Calculated properties

Compound & Space group & Theory & Remark & Net moment per formula unit [μB] \\
\hline
KBi2Cl7 & P1 & r²SCAN+rVV10 & - & 0.00 \\
Cs2TlCrF6 & Fm-3m & HSE06 & other calculations of this phase find no net moment & 3.0 \\
Ba2YInSe5 & Cmc2_1 & r²SCAN+rVV10 & - & 0.00 \\
AcMn2GeN & Cmcm & r²SCAN & - & 0.00 \\
SrLaNi8B2 & P6/mmm & r²SCAN & - & 0.00 \\
ZrNiCu2 & Pnma & r²SCAN & - & 0.00 \\
CuSe2O5 & C2/c & HSE06+D3(BJ) & not the ground state & 1.00 \\
Cs2TeO3 & P-3m1 & r²SCAN & - & 0.00 \\
MgZn7 & P-6m2 & r²SCAN & - & 0.00 \\
Bi10PdO9Br10 & P-4 & r²SCAN+rVV10 & - & 0.00 \\
cubic LaFeO3 & Pm-3m & r²SCAN+rVV10 & another spin order may be lower & 4.13 \\
YNiGa4 & Cmcm & r²SCAN & - & 0.00 \\
Fe2CoNi & P4/mmm & GGA-PBEsol & - & 5.37 \\
BaCuFeAmO5 & P4mm & r²SCAN+U & - & 0.00 \\
YbZrO3 & R3c & r²SCAN & - & 0.00 \\
NiV2O6 & P-1 & r²SCAN & - & 0.00 \\
BaSrCaRuO6 & F-43m & HSE12s & not the ground state & 2.0 \\
B2 NiMn & Pm-3m & GGA-PBE & - & 4.41 \\
LiCa3Sn2 & Pmc2_1 & GGA-PBE & - & 0.00 \\
PrBi2O4I & P4/mmm & r²SCAN & other calculations of this phase find no net moment & 1.95 \\
CsTaSe3 & Cmc21 & r²SCAN+rVV10 & - & 0.00 \\
Co11Si5 & Pm-3m & HISS & another spin order may be lower & 11.15 \\
CaGaGe & P6_3/mmc & rev-vdW-DF2 & - & 0.00 \\
Ru2B & Pnnm & HSE06 & - & 0.97 \\
half-Heusler HfPtSn & - & r²SCAN & - & 0.00 \\
CuAlP2Se6 & R3 & HSE06+D3 & - & 0.00 \\
KNa2CuO2 & I4mm & GGA-PBE & - & 0.00 \\
Tl4(OCN)Cl3 & R3m & r²SCAN & - & 0.00 \\
FeSi3 & P2/m & r²SCAN & - & 0.00 \\
CsPaO3 & Pm-3m & HSE06 & - & 0.00 \\
LiBiTe2 & Cm & r²SCAN+D4 & - & 0.00 \\
Li2P4S11 & C2 & r²SCAN & - & 0.00 \\